Simulation summary

Task: estimate the HSE result for BiPO4 (space group P21/m).
Answer: high-frequency dielectric constant ε∞ 3.65, optical refractive index 1.91, birefringence 0.117, below-gap reflectance 0.098 and clamped-ion polarisability 9.13 Å³ per formula unit

Q: What does r²SCAN give for Cu2ZnSiS4 (space group Pmn21)?
A: The high-frequency dielectric constant ε∞ is 6.69, the lowest Γ-point optical vibrational wavenumber is 66 cm^-1, the highest zone-centre phonon wavenumber with the longitudinal-optical (LO) correction is 540 cm^-1 and the mean wavenumber of the polar vibrational modes is 195 cm^-1.

Task: estimate the HSE result for tetragonal MoO(PO4) (space group P4/n).
Answer: high-frequency dielectric constant ε∞ 3.84, optical refractive index 1.96, birefringence 0.061, below-gap reflectance 0.105 and clamped-ion polarisability 9.22 Å³ per formula unit

Task: estimate the r2SCAN and r2SCAN+rVV10 result for triclinic AsTeS2 (space group P1).
Answer: high-frequency dielectric constant ε∞ 7.81, ε_ionic 1.62, optical refractive index 2.79, birefringence 0.762, below-gap reflectance 0.224 and clamped-ion polarisability 19.3 Å³ per formula unit